Simulation summary

PBEsol predicts that Pb₂HfSnO₆ (P4/mmm) has a conventional cell volume (Z = 1) of 136.3 Å³.